Simulation summary

UWB4 (Pbam) by r²SCAN => field gradient Vzz (W) 8.98 ×10²¹ V/m², field gradient's asymmetry (W) 0.89
NbVCAs (P-3m1) by r²SCAN => field gradient Vzz (Nb) 1.74 ×10²¹ V/m², field gradient's asymmetry (Nb) 0.00, quadrupole coupling size (Nb) 13.4 MHz, highest NQR line (Nb) 2.24 MHz, field gradient Vzz (V) 1.43 ×10²¹ V/m², field gradient's asymmetry (V) 0.00